DFT results

According to PET-OMat-S (machine-learned potential), Cs2TeCl2Br4 (space group I4/mmm) has a unit cell volume (18 atoms) of 703.7 Å³.
According to r²SCAN+rVV10, MnPtO4 (space group C2/m) has a cell volume (Z = 2) of 132.0 Å³.
At the SevenNet-l3i5 (machine-learned potential) level, MnFePt$_6$ (space group Fm-3m, no. 225) shows a unit cell volume of 482.4 Å³ and a number of formula units Z of 4.
At the r2SCAN meta-GGA level, KNaCdTe2 (space group Cccm) shows a unit-cell volume (Z = 4) of 701.8 Å³.
At the r²SCAN+U level, Mn2Mo3O11 (space group C2) shows a cell volume (Z = 2) of 620.8 Å³.
At the DFT-LDA level, Ba6PtAg (space group Amm2) (remark: doubtful: it relaxed to a cell whose proportions differ from the given one's by over 8%) shows a volume of the conventional unit cell of 626.3 Å³ and a number of formula units Z of 2.
According to DFT (PBEsol), Pd$_2$Cu$_3$Hg$_4$In (space group P4/mmm, no. 123) has a unit-cell volume (Z = 1) of 162.7 Å³.
At the r²SCAN+rVV10 level, CsBrCl (space group I4/mmm, no. 139) shows a unit cell volume (12 atoms) of 475.9 Å³ and a volume per atom of 39.66 Å³.
At the DFT (PBEsol) level, Ti$_6$BSi$_2$ (space group P-62m, no. 189) shows a unit-cell volume (Z = 1) of 128.5 Å³.
According to DFT (PBEsol), AlN (aluminum nitride) has a unit cell volume (4 atoms) of 41.81 Å³.
At the DFT (PBEsol) level, Mn$_3$Co$_3$GaGe (space group P4mm, no. 99) shows a conventional cell volume of 92.18 Å³, a number of formula units Z of 1 and a volume per atom of 11.52 Å³.
According to DFT (PBE), LuNiC$_2$ (space group Amm2, no. 38) has a unit-cell volume of 93.13 Å³, a number of formula units Z of 2 and a volume per atom of 11.64 Å³.
According to DFT-LDA, AlB$_3$As$_2$P$_2$ (space group Fmm2, no. 42) has a volume of the conventional unit cell (32 atoms) of 456.0 Å³.
At the HSE06 hybrid DFT level, Ti2TaAl5 (space group Pmmm) shows a cell volume (8 atoms) of 127.2 Å³.
At the r²SCANh level, Mg$_2$ZnAs$_2$ (space group P4$_2$mc, no. 105) shows a volume of the conventional unit cell (Z = 8) of 903.6 Å³.
At the PET-MAD-S 1.6 (machine-learned potential) level, WO$_3$ (tungsten(VI) oxide) (space group P6$_3$, no. 173) shows a unit-cell volume of 96.16 Å³, a number of atoms in the cell of 8 and a volume per atom of 12.02 Å³.
According to r2SCAN meta-GGA, LiLa$_2$Al (space group Fm-3m, no. 225) has a cell volume of 454.9 Å³ and a number of atoms in the cell of 16.
At the r2SCAN meta-GGA level, Tl$_2$BaSe$_2$ (space group P-3m1, no. 164) shows a volume of the conventional unit cell of 179.3 Å³ and a number of atoms in the cell of 5.
According to DFT (PBEsol), TiCoCu (space group P4/nmm, no. 129) has a cell volume V (Z = 2) of 74.47 Å³.
At the HSE06+D3(BJ) level, ordered ZrS$_2$Br$_{1.5}$Cl$_{0.5}$ (space group P1, no. 1) shows a volume of the unit cell of 244.5 Å³ and a number of atoms in the cell of 10.
According to HSE06 hybrid DFT, Ta$_5$Re$_3$ (space group P4/mmm, no. 123) has a volume of the conventional unit cell (Z = 1) of 132.6 Å³ and a volume per atom of 16.57 Å³.
At the optPBE-vdW level, Y$_2$GaAg (space group Fm-3m, no. 225) shows a unit cell volume of 380.5 Å³ and a number of atoms in the cell of 16.
At the r2SCAN meta-GGA level, HfTi2Ni4As4 (space group Pm) shows a unit cell volume (Z = 1) of 163.9 Å³ and a volume per atom of 14.90 Å³.
At the MACE-MPA-0 (machine-learned potential) level, PbCaTi$_2$O$_6$ (space group I-42m, no. 121) shows a unit cell volume (20 atoms) of 241.4 Å³ and a volume per atom of 12.07 Å³.
At the r²SCAN+rVV10 level, Sn$_3$Se$_5$ (space group P2$_1$/m, no. 11) shows a conventional cell volume (16 atoms) of 432.2 Å³.
At the MACE-MPA-0 (machine-learned potential) level, Pt3P2 (space group P-4m2) shows a conventional cell volume of 78.64 Å³ and a number of formula units Z of 1.
According to r2SCAN meta-GGA, LaFePdSb2 (space group P4/nmm) has a unit-cell volume of 211.9 Å³ and a number of formula units Z of 2.
At the DFT-LDA level, BaCdFeH6 (space group F-43m) shows a unit cell volume (36 atoms) of 367.1 Å³.
At the r2SCAN meta-GGA level, W$_3$S$_8$O (space group Cmmm, no. 65) shows a conventional cell volume of 631.5 Å³ and a number of formula units Z of 2.
According to r2SCAN meta-GGA, Al2AsBi (space group I-42d) has a unit cell volume of 433.7 Å³ and a number of atoms in the cell of 16.
At the r2SCAN meta-GGA level, Ti$_4$VH$_{10}$ (space group I4/m, no. 87) shows a unit cell volume (Z = 2) of 210.3 Å³ and a volume per atom of 7.010 Å³.
At the PBE+D3(BJ) level, As$_2$Se$_3$ (arsenic selenide) (space group P2$_1$/c, no. 14) shows a conventional cell volume (20 atoms) of 482.0 Å³.